| compound | space group | method | remark | result |
|---|---|---|---|---|
| monoclinic PtWSe3 | Pm, monoclinic | r2SCAN+rVV10 | - | net moment per formula unit 0.00 μB |
| Cs6K6Ge8Ta6Si4O45 | P1 | DFT (r2SCAN) | - | total spin moment 0.00 μB per formula unit |
| trigonal Li9Mg2CoO3 | P-3m1, trigonal | vdW-DF-cx | another spin order may be lower | net magnetisation 0.95 μB per formula unit |
| tetragonal BaOsIrB2 | I-4m2, tetragonal | DFT (r2SCAN) | - | net moment per formula unit 0.00 μB |
| hexagonal Sr2Co6Al3Ga | P-6m2, hexagonal | DFT-PBEsol | another spin order may be lower | total magnetic moment 4.23 μB per formula unit |
| orthorhombic Ba2BeAs2 | Ibam, orthorhombic | DFT (r2SCAN) | - | magnetic moment 0.00 μB per formula unit |
| hexagonal MnRhAs | P-62m, hexagonal | DFT (r2SCAN) | - | magnetic moment 0.00 μB per formula unit |
| tetragonal Sc2MoO6 | P42/mnm, tetragonal | PBE0 | - | net moment m per formula unit 0.00 μ_B |
| orthorhombic TbFeAl4 | Pmma, orthorhombic | DFT (r2SCAN) | 4f moments left out | magnetic moment 0.00 μB/formula unit |
| BaZnOSe | Cmcm | hybrid DFT (HSE06) | - | magnetic moment per formula unit 0.00 μB |
| hexagonal LuAl3C3 | P63/mmc, hexagonal | DFT (r2SCAN) | - | net moment per formula unit 0.00 μB |
| D019 Mn3Ga | - | DFT (r2SCAN) | - | total magnetic moment 3.83 μB/formula unit |